| crystal | space group | theory | result |
|---|---|---|---|
| Cs2GeI4 | I4/mmm | HSE06+D3 | total magnetic moment 0.00 μB per formula unit |
| CoO4Sr2 | I4/mmm | r2SCAN | net moment per formula unit 2.02 μB |